Simulation summary

According to r²SCAN, the (110) surface plane of T2-molybdenum borosilicide (outermost layer 2 Mo, subsurface Mo2Si2) has an E_vac − EF of 4.46 eV.
According to PET-OMAD-S (machine-learned potential), cadmium hexafluorozirconate (space group Fm-3m, #225) (under 16 GPa) has a V/N of 16.2 Å³/atom.
According to r²SCAN, Ga3Y3Si (space group Imm2, #44) (remark: metallic, and in good metals electrons carry most of the heat) has a B/G of 1.36, a longitudinal sound velocity of 5.41 km/s, a transverse speed of sound of 3.29 km/s, an average sound velocity of 3.64 km/s, a θ_Debye of 386 K and a κL,min of 0.85 W/m·K.
According to r²SCAN+rVV10, the Au (111)/ML α-In2Se3 (tetrahedral In down) contact has an unrelaxed W_sep of 0.518 J m-2, an interlayer spacing at the contact of 2.84 Å, a WF of the contact of 5.19 eV and a ΔE_vac on adding the sheet of 0.657 eV.
According to r²SCAN+rVV10, AlO4C (space group Ama2, #40) has a heat of formation of -1.86 eV/atom.
According to r²SCAN, SnPd5Y6 (space group Cmmm, #65) has a DOS(EF) (with SOC) of 0.61 per eV per atom.
At the r²SCAN level, VAg5S4F2 (space group Amm2, #38) shows a band gap pressure coefficient of -22.6 meV/GPa, a calculated slope of Eg versus the natural logarithm of volume of 1.30 eV, a calculated change in the smallest direct energy gap per unit volumetric strain of -0.40 eV and a modulus of hydrostatic compression of 57.7 GPa.
According to r²SCAN+rVV10, CsGeAt3 (space group R3m, #160) has a hull distance of 0.0 meV/atom, a volumetric mass density of 6.14 g/cc and a formation energy E_f calculated with spin–orbit coupling (SOC) of -0.659 eV/atom.
According to r²SCAN+rVV10, Sn2Cr2S5 (space group P-1, #2) has a volumetric mass density of 4.48 g/cc, an energy relative to competing phases of 100 meV/atom and a cohesive energy Ec of 4.03 eV/atom.
At the r²SCAN+rVV10 level, C3H10Mn2N2Se2 (space group Cmc21) shows a vibrational Helmholtz energy A_vib at 50 K of 209 meV/atom, a vibrational Helmholtz energy A_vib at 100 K of 207 meV/atom, a vibrational Helmholtz energy A_vib at 200 K of 199 meV/atom, a vibrational Helmholtz energy A_vib at 298 K of 186 meV/atom, a vibrational Helmholtz energy A_vib at 600 K of 126 meV/atom and a vibrational Helmholtz energy A_vib at 1000 K of 8 meV/atom.
At the PBEsol + SOC level, Sn4Ni3 (space group R-3m, #166) shows a highest phonon energy ħω_max of 30 meV.
At the r²SCAN+rVV10 level, Sn4LiTe7 (space group P-3m1, #164) shows a magnetization M of 0.00 μB per atom.
At the r²SCAN level, ordered Sr0.5Ca0.5In2O4 (space group R3m, #160) shows a √⟨u²⟩ per Cartesian component for Sr at 298 K of 0.088 Å, a √⟨u²⟩ per Cartesian component for Ca at 298 K of 0.086 Å, a √⟨u²⟩ per Cartesian component for In at 298 K of 0.078 Å and a √⟨u²⟩ per Cartesian component for O at 298 K of 0.089 Å.
According to PBEsol, Ti2MoRuN4 (space group P-6m2) has a lowest optical phonon frequency at Γ (imaginary shown as negative) of -35.72 cm^-1.
At the r²SCAN level, Al4CoLu (space group Cmcm, #63) shows a DOS within ~0.4 eV of EF of 0.350 states/eV per atom.
At the r²SCAN+U+rVV10 level, HgMnI3 (space group P-1) shows a maximum integrated spin magnetization within an atomic sphere of 4.48 Bohr magnetons.